DFT results

Q: What does CHGNet 0.3.0 (machine-learned potential) give for Ti9Nb [P-6m2]?
A: The unit cell volume is 175.4 Å³ and the number of atoms in the cell is 10.

Q: What does PBEsol give for Pb3SiO8 [Cmmm]?
A: The unit cell volume is 296.9 Å³ and the number of atoms in the cell is 24.

Task: estimate the r2SCAN result for Ca1 Ir4 Sn6 [I-42m].
Answer: volume of the unit cell 473.0 Å³, number of formula units Z 2 and volume per atom 21.50 Å³

Task: estimate the r2SCAN result for Cd7 Mg1 O8 [Cm].
Answer: unit cell volume 506.3 Å³ and number of formula units Z 2

Task: estimate the r2SCAN result for Zr4CdC3 [R-3m].
Answer: unit-cell volume (hexagonal axes) 376.8 Å³ and number of formula units Z 3

Q: What does PET-MAD-S 1.6 (machine-learned potential) give for Ge1 N4 Si2 [Pm]?
A: The conventional cell volume (14 atoms) is 153.9 Å³.

Task: estimate the r2SCAN result for Mn4Co2GaSi [C2].
Answer: cell volume V (Z = 4) 409.0 Å³

Q: What does PBEsol give for In1 Ni2 Pt1 [I-4m2]?
A: The unit-cell volume is 110.0 Å³ and the number of formula units Z is 2.

Task: estimate the PET-OMat-S (machine-learned potential) result for Co1 Ni3 Rh2 Zr2 [F222].
Answer: volume of the conventional unit cell 893.2 Å³, number of formula units Z 8 and volume per atom 13.96 Å³

Task: estimate the r2SCAN result for Ga1 N1 [P-6m2].
Answer: cell volume (2 atoms) 19.89 Å³

Task: estimate the PET-OMAD-S+D3(BJ) (machine-learned potential) result for Al1 B1 N1 P1 [P-6m2].
Answer: unit cell volume (4 atoms) 55.01 Å³

Q: What does r2SCAN+rVV10 give for Al8 S3 Se3 Te2 [P3m1]?
A: The conventional cell volume is 403.2 Å³ and the number of atoms in the cell is 16.

Task: estimate the PBEsol result for glaserite-type Na2BaMgP2O8 [P-3m1].
Answer: unit-cell volume (Z = 1) 170.0 Å³ and volume per atom 12.14 Å³

Task: estimate the r2SCAN result for Zn2GeO4 [P4122].
Answer: unit-cell volume 290.9 Å³, number of atoms in the cell 28 and volume per atom 10.39 Å³

Q: What does AM05 give for Al2 Cu2 Pt1 [P3m1]?
A: The unit cell volume is 72.51 Å³, the number of atoms in the cell is 5 and the volume per atom is 14.50 Å³.

Task: estimate the r2SCAN result for K2 O3 Ti1 [Cmc2_1].
Answer: cell volume 457.0 Å³ and number of formula units Z 4